Q: What does r2SCAN+rVV10 with HSE06 band edges give for the rhombohedral Ca$_{2}$PI(0001)/trigonal HfS$_{2}$(0001) interface?
A: The valence offset (film less substrate) is 1.24 eV and the conduction offset (film less substrate) is 1.72 eV.